Simulation summary

| Crystal | Symmetry | Case | Functional | Remark | Result |
|---|---|---|---|---|---|
| tetragonal BaTiO3 | - | nickel atom occupying a titanium lattice site (NiTi) | r2SCAN with HSE06 band edges | further charges may be stable; By its imaginary polar vibration the perfect crystal would distort at 0 K, and these numbers are for the undistorted form | transition level (0/-2) above Ev 0.97 eV; transition level (0/-2) below Ec 2.34 eV |
| Ag2GaAlO4 | P-3m1 | N on O's site, site 2d at 1/3 2/3 0.08 | DD-RSH-CAM | further charges may be stable | donor level (+1/0) above Ev 0.23 eV; donor level (+1/0) below Ec 2.85 eV; acceptor level (0/-1) above Ev 1.19 eV; acceptor level (0/-1) below Ec 1.89 eV |
| hexagonal La2O3 | - | germanium-zirconium pair (GeLa–ZrLa) | hybrid DFT (HSE06) | Ge_La–Zr_La(0) has rearranged away from the named sites; the host may rearrange around Ge_La–Zr_La(0) | transition level (+2/0) above Ev 3.28 eV; transition level (+2/0) below Ec 2.03 eV; transition level (0/-2) above Ev 4.35 eV; transition level (0/-2) below Ec 0.95 eV |
| wurtzite-stannite Cu2HgSiS4 | - | antisite mercury on the copper sublattice (HgCu) | r2SCAN with HSE06 band edges | further charges may be stable | transition level (+1/-1) above Ev 1.59 eV; transition level (+1/-1) below Ec 0.05 eV |
| C | Fd-3m | Be on C's site next to Mg on C's site | DFT (r2SCAN) | - | donor level (+1/0) above Ev 0.10 eV; acceptor level (0/-1) above Ev 1.82 eV; double acceptor level (-1/-2) above Ev 2.73 eV |
| P4ON6 | Pnnm | interstitial Cu | DD-RSH-CAM | further charges may be stable | double donor level (+2/+1) above Ev 2.13 eV; double donor level (+2/+1) below Ec 5.60 eV; transition level (+1/-1) above Ev 4.82 eV; transition level (+1/-1) below Ec 2.91 eV |
| ZnTaO3F | P-1, No. 2 | antisite fluorine on the oxygen sublattice (FO), site 2i at 0.21 0.38 0.9 | DD-RSH-CAM | further charges may be stable | donor level (+1/0) above Ev 6.29 eV; donor level (+1/0) below Ec 1.63 eV; acceptor level (0/-1) above Ev 6.56 eV; acceptor level (0/-1) below Ec 1.36 eV |
| HfSiO4 | I41/amd | Ti on Hf's site next to a vacancy of Si | PBE0 | Ti_Hf–v_Si(-4) may not be converged; Ti_Hf–v_Si can rearrange into a lower defect | transition level (-3/-4) above Ev 3.38 eV |
| CaCuSb | P63/mmc, No. 194 | calcium self-interstitial (Ca_i) | r2SCAN with HSE06 band edges | - | double donor level (+2/+1) above Ev 0.03 eV; double donor level (+2/+1) below Ec 0.26 eV; donor level (+1/0) above Ev 0.18 eV; donor level (+1/0) below Ec 0.11 eV |
| ordered Ga0.5Al1.5O3 | P-1, No. 2 | magnesium atom occupying a gallium lattice site (MgGa) | hybrid DFT (HSE06) | further charges may be stable | acceptor level (0/-1) above Ev 0.88 eV; acceptor level (0/-1) below Ec 4.92 eV |
| Sc2Se3 | C2/m, No. 12 | bromine atom occupying a selenium lattice site (BrSe), site 4i at 0.26 0 0.75 | hybrid DFT (HSE06) | - | donor level (+1/0) above Ev 1.39 eV; donor level (+1/0) below Ec 0.01 eV |
| InS | I4/mmm, No. 139 | indium monovacancy (VIn) | hybrid DFT (HSE06) | - | acceptor level (0/-1) above Ev 0.00 eV; acceptor level (0/-1) below Ec 0.62 eV |
| KBePO4 | Pna21 | C on O's site, site 4a at 0.01 0.59 0.01 | r2SCAN with HSE06 band edges | - | double donor level (+2/+1) above Ev 1.61 eV; double donor level (+2/+1) below Ec 5.59 eV; donor level (+1/0) above Ev 3.99 eV; donor level (+1/0) below Ec 3.22 eV; acceptor level (0/-1) above Ev 4.27 eV; acceptor level (0/-1) below Ec 2.93 eV |
| β-Si3N4 | P63/m, No. 176 | germanium-magnesium pair (GeSi–MgSi) | hybrid DFT (HSE06) | Ge_Si–Mg_Si(-2) is lower with its parts further apart; Ge_Si–Mg_Si(-4) has rearranged away from the named sites; some electrons of Ge_Si–Mg_Si(-4) may be the host's own; Ge_Si–Mg_Si(-4) may not be converged | transition level (-2/-4) above Ev 5.36 eV; transition level (-2/-4) below Ec 0.42 eV |
| Cu2CdGeTe2S2 | C2 | Mg on Cu's site | r2SCAN with HSE06 band edges | - | donor level (+1/0) above Ev 1.03 eV; donor level (+1/0) below Ec 0.01 eV |
| antifluorite K2PtCl6 | Fm-3m, No. 225 | platinum self-interstitial (Pt_i) | r2SCAN+rVV10 with HSE06 band edges | further charges may be stable | transition level (+4/+2) above Ev 0.46 eV; transition level (+4/+2) below Ec 2.61 eV; double donor level (+2/+1) above Ev 1.53 eV; double donor level (+2/+1) below Ec 1.53 eV; donor level (+1/0) above Ev 1.96 eV; donor level (+1/0) below Ec 1.11 eV |